Simulation summary

With DFT-PBEsol, we obtain for trigonal BeZnSe2 [P3m1] (+1.5% shear, axes [1-100] and [0001]) a lowest optical phonon at the zone centre (negative if imaginary) of 70.88 cm⁻¹.
Calculations on tetragonal Ca2ZrTiO6 [P4/mmm] with MACE-MPA-0 (machine-learned potential) yield a lowest optical phonon at the zone centre (negative if imaginary) of -232.1 cm⁻¹.
With DFT-PBEsol, we obtain for trigonal Nb2TiC3 [P-3m1] a lowest optical phonon at the zone centre (negative if imaginary) of 136.6 cm⁻¹, a resistivity from phonons at 300 K (in the basal plane) of 18.68 μΩ cm, a resistivity from phonons at 300 K (along c) of 17.27 μΩ cm, an electron-phonon coupling constant λ of 0.606 and an electrons' mean free path at 300 K of 5.218 nm.
Calculations on Al2CGe [P63/mmc] with MACE-MPA-0 (machine-learned potential) yield a lowest optical phonon at the zone centre (negative if imaginary) of 41.20 cm⁻¹.
Calculations on tetragonal CaZnO2 [I4_1/amd] with SevenNet-0 (machine-learned potential) yield a lowest optical phonon at the zone centre (negative if imaginary) of -117.4 cm⁻¹.
Calculations on tetragonal zirconium(IV) oxide (under 7.5 GPa) with DFT-PBEsol yield a lowest optical phonon at the zone centre (negative if imaginary) of 147.2 cm⁻¹, a mean lattice thermal conductivity at 300 K of 9.193 W/(m K), a lattice thermal conductivity across the c axis at 300 K of 10.22 W/(m K), a lattice thermal conductivity along the c axis at 300 K of 7.134 W/(m K) and a mean lattice thermal conductivity at 300 K with a single isotope of each element of 9.248 W/(m K). As measured, ZrO2 (tetragonal (Y-TZP), P42/nmc) at ambient pressure has a thermal conductivity of 3 W/(m K) (ceramic, yttria-stabilised). As measured, ZrO2 (tetragonal, P42/nmc) at ambient pressure has a thermal conductivity of 2.5 W/(m K) (ceramic, 293 K, Y2O3-stabilised (Y-TZP)) and a thermal conductivity of 3 W/(m K) (ceramic, yttria-stabilised (Y-TZP)).
With DFT-PBEsol, we obtain for trigonal Ru2IrNi [P3m1] a lowest optical phonon at the zone centre (negative if imaginary) of 108.9 cm⁻¹, a resistivity from phonons at 300 K (in the basal plane) of 9.178 μΩ cm, a resistivity from phonons at 300 K (along c) of 10.15 μΩ cm, an electron-phonon coupling constant λ of 0.330 and an electrons' mean free path at 300 K of 6.882 nm.
Calculations on AlB2-type TaB2 [P6/mmm] (-3% biaxial strain in the (11-20) plane) with PET-MAD-S 1.6 (machine-learned potential) yield a lowest optical phonon at the zone centre (negative if imaginary) of 415.9 cm⁻¹.
Calculations on rhombohedral ZnCS3 [R-3c] with MACE-MPA-0 (machine-learned potential) yield a lowest optical phonon at the zone centre (negative if imaginary) of -34.68 cm⁻¹.
Calculations on C15 ZrMo2 [Fd-3m] with EAM (force field) yield a lowest optical phonon at the zone centre (negative if imaginary) of 124.5 cm⁻¹.
With DFT (LDA), we obtain for D022 titanium trialuminide (uniaxial strain ε = +1.6% along [001]) a lowest optical phonon at the zone centre (negative if imaginary) of 195.1 cm⁻¹.
With MACE-MPA-0 (machine-learned potential), we obtain for tetragonal SrSnTi2O6 [P4mm] (remark: doubtful: it relaxed to a cell whose proportions differ from the given one's by over 8%) a lowest optical phonon at the zone centre (negative if imaginary) of -56.63 cm⁻¹.